| compound | symmetry | system | theory | remark | result |
|---|---|---|---|---|---|
| orthorhombic LaZrS3 | Cmcm | - | r2SCAN | - | average Bader volume per La atom 20.4 Å³; average Bader volume per Zr atom 13.3 Å³; average Bader volume per S atom 25.8 Å³ |
| rhombohedral SrCu4As2 | R-3m | electron carriers | r2SCAN+SOC | The undoped crystal's own electrons and holes change the coefficient by 10 μV/K or more up to 10²¹ per cm³ at 300 K, up to 10²¹ at 600 K and up to 10²¹ at 900 K, and the second set's often at heavier doping and lower temperature too. Those values hang on the overlap, and on giving electrons and holes the same relaxation time. r2SCAN can close a real gap. HSE06 gives these bands no gap | peak relaxation-time-normalized power factor at 300 K 3.0 ×10¹⁰ W/(m K² s); peak relaxation-time-normalized power factor at 600 K 6.4 ×10¹⁰ W/(m K² s); peak relaxation-time-normalized power factor at 900 K 7.8 ×10¹⁰ W/(m K² s) |
| wurtzite GaN | P63mc | Cd_Ga-V_Ga pair | r2SCAN | Cd_Ga–v_Ga can rearrange into a lower defect | metastable (−/2−) thermodynamic transition level above the valence band edge 1.26 eV |
| In0.75Ga0.25As0.5P0.5/In0.8125Al0.1875P heterojunction (substrate: InP(001)) | - | - | HSE06+SOC | - | conduction-band offset (second layer minus the first layer) 0.420 eV; valence-band offset (first layer minus the second layer) 0.295 eV; theoretical energy gap of the first layer 0.960 eV; theoretical energy gap of the second layer 1.676 eV |